Computed values

Within r2SCAN+rVV10, Pd3InSb8 in R-3 is found to have an In quadrupolar coupling constant C_Q (absolute value) of 3.12 MHz and a highest ν_NQR(In) of 0.521 MHz.
Within r²SCAN, TiCoRhCu in Pmmm is found to have a Co quadrupolar coupling constant C_Q (absolute value) of 42.6 MHz, a highest ν_NQR(Co) of 8.89 MHz, an EFG tensor eigenvalue V_zz for Rh of -7.99 ×10²¹ V/m², an EFG asymmetry parameter η at the Rh site of 0.24, an EFG tensor eigenvalue V_zz for Cu of 2.52 ×10²¹ V/m² and an EFG asymmetry parameter η at the Cu site of 0.38.
Within r²SCAN, Sc3Zn3O in Fd-3m is found to have an O quadrupolar coupling constant C_Q (absolute value) of 0.793 MHz and a highest ν_NQR(O) of 0.238 MHz.
tetragonal CoAc2RbO5 in P4/mbm was studied in r2SCAN+U, where its Co quadrupolar coupling constant C_Q (absolute value) equals 162 MHz, its highest ν_NQR(Co) equals 34.6 MHz, its EFG tensor eigenvalue V_zz for Ac equals 25.8 ×10²¹ V/m² and its EFG asymmetry parameter η at the Ac site equals 0.06.
Within r2SCAN+rVV10, triclinic PaKRb2I8 in P-1 is found to have a K quadrupolar coupling constant C_Q (absolute value) of 4.89 MHz, a highest ν_NQR(K) of 2.48 MHz, an EFG tensor eigenvalue V_zz for Pa of 8.67 ×10²¹ V/m² and an EFG asymmetry parameter η at the Pa site of 0.52.
orthorhombic MoTaB2 in Amm2 was studied in r²SCAN, where its Mo quadrupolar coupling constant C_Q (absolute value) equals 1.64 MHz and its highest ν_NQR(Mo) equals 0.439 MHz.
tetragonal Bi2IrHf4 in I4/mcm was studied in r²SCAN, where its Bi quadrupolar coupling constant C_Q (absolute value) equals 198 MHz and its highest ν_NQR(Bi) equals 32.7 MHz.
tetragonal Cu2CaSiSe4 in I-42m was studied in r²SCAN, where its Cu quadrupolar coupling constant C_Q (absolute value) equals 11.8 MHz, its highest ν_NQR(Cu) equals 5.90 MHz, its EFG tensor eigenvalue V_zz for Si equals 0.144 ×10²¹ V/m², its EFG asymmetry parameter η at the Si site equals 0.00, its EFG tensor eigenvalue V_zz for Se equals 23.7 ×10²¹ V/m² and its EFG asymmetry parameter η at the Se site equals 0.63.
orthorhombic LiCs2GeBr5 in Cmc21 was studied in r2SCAN+rVV10, where its Ge quadrupolar coupling constant C_Q (absolute value) equals 29.2 MHz and its highest ν_NQR(Ge) equals 4.84 MHz.
Within r²SCAN, breithauptite (NiSb) in P63/mmc is found to have a Sb quadrupolar coupling constant C_Q (absolute value) of 116 MHz and a highest ν_NQR(Sb) of 34.9 MHz.
Within r²SCAN, tetragonal ordered Ti2Ga0.5Al2.5 in P4/m is found to have a Ga quadrupolar coupling constant C_Q (absolute value) of 27.4 MHz and a highest ν_NQR(Ga) of 13.7 MHz.
Within r2SCAN+rVV10, C20H14N2O2 in P21/c is found to have a N quadrupolar coupling constant C_Q (absolute value) of 4.42 MHz and a highest ν_NQR(N) of 3.50 MHz.
Within r2SCAN+rVV10, orthorhombic Na2KP in Pmmn is found to have a Na quadrupolar coupling constant C_Q (absolute value) of 5.49 MHz, a highest ν_NQR(Na) of 2.75 MHz, an EFG tensor eigenvalue V_zz for P of -1.70 ×10²¹ V/m² and an EFG asymmetry parameter η at the P site of 0.86.
hexagonal AlNi2Ca in P63/mmc was studied in r²SCAN, where its Ni quadrupolar coupling constant C_Q (absolute value) equals 13.5 MHz, its highest ν_NQR(Ni) equals 6.75 MHz, its EFG tensor eigenvalue V_zz for Al equals 4.43 ×10²¹ V/m², its EFG asymmetry parameter η at the Al site equals 0.00, its Al quadrupolar coupling constant C_Q (absolute value) equals 15.7 MHz and its highest ν_NQR(Al) equals 4.72 MHz.
Within r²SCAN, La2NiRh3As4 in P-4m2 is found to have a Ni quadrupolar coupling constant C_Q (absolute value) of 1.59 MHz and a highest ν_NQR(Ni) of 0.797 MHz.
Within r²SCAN, InNbO4 in P2/c is found to have a Nb quadrupolar coupling constant C_Q (absolute value) of 44.1 MHz and a highest ν_NQR(Nb) of 7.19 MHz.
Within r²SCAN, tetragonal BeNaAsO4 in I-4 is found to have a Be quadrupolar coupling constant C_Q (absolute value) of 0.099 MHz, a highest ν_NQR(Be) of 0.050 MHz, an EFG tensor eigenvalue V_zz for As of 0.94 ×10²¹ V/m², an EFG asymmetry parameter η at the As site of 0.00, an As quadrupolar coupling constant C_Q (absolute value) of 7.09 MHz and a highest ν_NQR(As) of 3.55 MHz.
orthorhombic InNb4Ti in Cmmm was studied in r²SCAN, where its In quadrupolar coupling constant C_Q (absolute value) equals 129 MHz and its highest ν_NQR(In) equals 21.4 MHz.
monoclinic IrCaGe in P21/c was studied in r²SCAN, where its Ge quadrupolar coupling constant C_Q (absolute value) equals 44.7 MHz and its highest ν_NQR(Ge) equals 6.98 MHz.
tetragonal AlPtLaGe2 in I4mm was studied in r²SCAN, where its Al quadrupolar coupling constant C_Q (absolute value) equals 8.92 MHz, its highest ν_NQR(Al) equals 2.68 MHz, its EFG tensor eigenvalue V_zz for Ge equals -8.22 ×10²¹ V/m², its EFG asymmetry parameter η at the Ge site equals 0.70, its Ge quadrupolar coupling constant C_Q (absolute value) equals 39.0 MHz and its highest ν_NQR(Ge) equals 6.23 MHz.
monoclinic Bi2GaBa in C2/c was studied in r2SCAN+rVV10, where its Ga quadrupolar coupling constant C_Q (absolute value) equals 6.21 MHz, its highest ν_NQR(Ga) equals 3.39 MHz, its EFG tensor eigenvalue V_zz for Bi equals 45.7 ×10²¹ V/m², its EFG asymmetry parameter η at the Bi site equals 0.52, its Bi quadrupolar coupling constant C_Q (absolute value) equals 466 MHz and its highest ν_NQR(Bi) equals 75.9 MHz.
Within r²SCAN, tetragonal Rh4MgBa2Sb3 in P-4m2 is found to have a Mg quadrupolar coupling constant C_Q (absolute value) of 4.15 MHz and a highest ν_NQR(Mg) of 1.25 MHz.
Within r²SCAN, ScNiZn3 in Pm-3m is found to have a Ni quadrupolar coupling constant C_Q (absolute value) of 3.46 MHz and a highest ν_NQR(Ni) of 1.73 MHz.
Within r²SCAN, LaPtGa2Al4 in P4/mmm is found to have a Ga quadrupolar coupling constant C_Q (absolute value) of 4.03 MHz, a highest ν_NQR(Ga) of 2.02 MHz, an EFG tensor eigenvalue V_zz for Al of 2.61 ×10²¹ V/m², an EFG asymmetry parameter η at the Al site of 0.34, an Al quadrupolar coupling constant C_Q (absolute value) of 9.26 MHz and a highest ν_NQR(Al) of 2.72 MHz.
CsLiLaCl5 in C2/c was studied in r2SCAN+rVV10, where its Li quadrupolar coupling constant C_Q (absolute value) equals 0.035 MHz, its highest ν_NQR(Li) equals 0.019 MHz, its EFG tensor eigenvalue V_zz for La equals -5.04 ×10²¹ V/m², its EFG asymmetry parameter η at the La site equals 0.64, its La quadrupolar coupling constant C_Q (absolute value) equals 25.1 MHz and its highest ν_NQR(La) equals 5.15 MHz.
triclinic VCoO3 in P-1 was studied in r2SCAN+U, where its V quadrupolar coupling constant C_Q (absolute value) equals 5.15 MHz and its highest ν_NQR(V) equals 1.07 MHz.
Within r2SCAN+U, cubic Co4Cu3CaO12 in Im-3 is found to have a Cu quadrupolar coupling constant C_Q (absolute value) of 71.3 MHz, a highest ν_NQR(Cu) of 35.8 MHz, an EFG tensor eigenvalue V_zz for Co of -0.87 ×10²¹ V/m², an EFG asymmetry parameter η at the Co site of 0.63, a Co quadrupolar coupling constant C_Q (absolute value) of 8.87 MHz and a highest ν_NQR(Co) of 1.82 MHz.
monoclinic C5H6N2OS in P21/c was studied in r2SCAN+rVV10, where its S quadrupolar coupling constant C_Q (absolute value) equals 34.7 MHz and its highest ν_NQR(S) equals 18.7 MHz.
Within r²SCAN, monoclinic Ir3Ba2SbO12 in C2 is found to have a Sb quadrupolar coupling constant C_Q (absolute value) of 60.7 MHz and a highest ν_NQR(Sb) of 18.1 MHz.
tetragonal Pt2CoNb in P4/mmm was studied in r²SCAN, where its Co quadrupolar coupling constant C_Q (absolute value) equals 25.6 MHz and its highest ν_NQR(Co) equals 5.48 MHz.
Within r²SCAN, orthorhombic OsRuRbO6 in Imma is found to have a Ru quadrupolar coupling constant C_Q (absolute value) of 51.1 MHz and a highest ν_NQR(Ru) of 15.2 MHz.
Within r2SCAN+rVV10, LuGaSe2 in R-3m is found to have a Ga quadrupolar coupling constant C_Q (absolute value) of 2.13 MHz, a highest ν_NQR(Ga) of 1.07 MHz, an EFG tensor eigenvalue V_zz for Se of 2.82 ×10²¹ V/m² and an EFG asymmetry parameter η at the Se site of 0.00.